Calculated properties

Within r²SCAN+U, Sr3CrSn2O9 (C2/m, #12) is found to have an average chromium spin moment with its induced spin polarisation included of 2 μB. NiCu3 (P-6m2) was studied in DFT (r2SCAN), where its average nickel spin moment with its induced spin polarisation included equals 0.29 μB. scheelite-type EuWO4 was studied in r²SCAN+U, where its average europium spin moment with its induced spin polarisation included equals 6.99 μB. ScTi2ZnN (P4/mmm, #123) was studied in DFT (r2SCAN), where its average titanium spin moment with its induced spin polarisation included equals 0.32 μB.